1. FePt2Cd (P4/mmm, no. 123): r²SCAN frequency of the lowest Γ-point optical mode (negative values denote imaginary frequencies) 74.98 1/cm
2. Ir5Pt3 (P4/mmm), at 2.5 GPa: r²SCAN frequency of the lowest Γ-point optical mode (negative values denote imaginary frequencies) 50.41 1/cm
3. Al2B2AsP3 (Pm, no. 6): r²SCAN frequency of the lowest Γ-point optical mode (negative values denote imaginary frequencies) 113.0 1/cm
4. Bi2S3 (R-3c, no. 167): r²SCAN frequency of the lowest Γ-point optical mode (negative values denote imaginary frequencies) 38.77 1/cm